Calculated properties

Q: What does r2SCAN give for In$_{4}$LaSr (space group No. 44)?
A: The mean Bader charge (Sr) is 1.31 e, the mean Bader charge (La) is 1.31 e and the mean Bader charge (In) is -0.65 e.

Task: estimate the r2SCAN+rVV10 result for Fddd TiSi2(010) on R32 Ni3Se2(10-11).
Answer: work of separation 2.06 J/m², shortest distance across 2.18 Å and contact potential -0.09 eV

Task: estimate the r2SCAN result for Co$_{3}$PtSc$_{4}$ (space group No. 166).
Answer: states at the Fermi level per eV per atom of its element (Sc 3d) 0.31, states at the Fermi level per eV per atom of its element (Co 3d) 0.13 and states at the Fermi level per eV per atom of its element (Pt 5d) 0.062

Q: What does r2SCAN give for AlCuGaTa (space group No. 47)?
A: The states at Fermi level with spin-orbit coupling is 0.23 per eV per atom.

Q: What does r2SCAN give for Ti2GaSb3 (space group P-4m2)?
A: The quadrupole coupling size (Ga) is 32.5 MHz and the highest NQR line (Ga) is 16.2 MHz.

Task: estimate the r2SCAN result for BaCaNi$_{4}$Si$_{2}$ (space group No. 187).
Answer: bulk modulus 85 GPa

Task: estimate the HSE06 result for La on Zr's site next to Ta on Zr's site in monoclinic ZrO2 (space group P21/c).
Answer: transition level above valence band (+1/0) 0.58 eV, transition level below conduction band (+1/0) 4.63 eV, transition level above valence band (0/-1) 4.72 eV and transition level below conduction band (0/-1) 0.49 eV

Task: estimate the PBE0 result for $\mathrm{Mg_{Al}}$-$\mathrm{Mg_{Al}}$ in theta-Al$_{2}$O$_{3}$.
Answer: binding energy (positive if they attract) (Mg_Al(0) + Mg_Al(+1) → Mg_Al–Mg_Al(+1)) 0.32 eV, binding energy (positive if they attract) (Mg_Al(0) + Mg_Al(0) → Mg_Al–Mg_Al(0)) 0.00 eV, binding energy (positive if they attract) (Mg_Al(-1) + Mg_Al(0) → Mg_Al–Mg_Al(-1)) -0.14 eV and binding energy (positive if they attract) (Mg_Al(-1) + Mg_Al(-1) → Mg_Al–Mg_Al(-2)) -0.58 eV